| Formula | Symmetry | Method | Sommerfeld coefficient γ [mJ/(mol K²)] |
|---|---|---|---|
| LaPtNiZn | R3m, No. 160 | PBEsol+DMFT | 5.284 |